Simulation summary

Mo<sub>2</sub>O<sub>3</sub> (Pbcn) | r²SCAN+U | conventional cell volume: 232.4 Å³ | number of atoms in the cell: 20
ScVO<sub>4</sub> (P2/c) | DFT (r2SCAN) | conventional cell volume: 122.4 Å³ | number of formula units Z: 2
MgS<sub>2</sub> (Pnnm) | r²SCAN+rVV10 | conventional cell volume: 115.3 Å³ | number of formula units Z: 2
LuNbO<sub>4</sub> (P2/c) | DFT (PBEsol) | conventional cell volume: 139.6 Å³ | number of atoms in the cell: 12